{"formula": "La12Zn3Al", "sg": "P4/mmm", "xc": "r2SCAN+SOC", "unit cell volume [Å³]": 487.6, "number of formula units Z": 1}
{"formula": "Zr2CN", "sg": "P4/mmm", "xc": "DFT (PBEsol)", "unit cell volume [Å³]": 49.08, "number of formula units Z": 1}
{"formula": "AgCu₂BiSe₄", "sg": "I4̄2m", "xc": "DFT (r2SCAN)", "conventional cell volume (Z = 2) [Å³]": 399.2, "volume per atom [Å³]": 24.95}
{"formula": "Ta4VMn5", "sg": "P4/mmm", "xc": "MACE-MPA-0 (machine-learned potential)", "unit cell volume (10 atoms) [Å³]": 139.3}
{"formula": "AtIBr₂", "sg": "Cmc2₁", "xc": "HSE06+D3", "remark": "doubtful: it relaxed to a cell whose proportions differ from the given one's by over 8%", "unit cell volume (Z = 4) [Å³]": 735.7}
{"formula": "Mn₂GaB₂", "sg": "Cmmm", "xc": "DFT (r2SCAN)", "cell volume (Z = 2) [Å³]": 99.50, "volume per atom [Å³]": 9.950}
{"formula": "Sb", "sg": "I4₁/amd", "xc": "TPSS", "unit cell volume (4 atoms) [Å³]": 116.0}
{"formula": "Mo2O3(PO4)2", "sg": "Pc", "xc": "r2SCAN+U", "volume of the unit cell (30 atoms) [Å³]": 421.8, "volume per atom [Å³]": 14.06}
{"formula": "Cu2CdSiSeS3", "sg": "Pmn21", "xc": "DFT (r2SCAN)", "cell volume (16 atoms) [Å³]": 317.9}
{"formula": "BeZn2Te2Se", "sg": "Cm", "xc": "PET-MAD-S 1.6 (machine-learned potential)", "volume of the conventional unit cell (24 atoms) [Å³]": 591.1, "volume per atom [Å³]": 24.63}
{"formula": "KAcFeH₆", "sg": "P3m1", "xc": "hybrid DFT (HSE06)", "cell volume (9 atoms) [Å³]": 102.3}
{"formula": "Li₂AgIn", "sg": "F4̄3m", "xc": "DFT (PBEsol)", "unit cell volume [Å³]": 272.9, "number of atoms in the cell": 16, "volume per atom [Å³]": 17.06}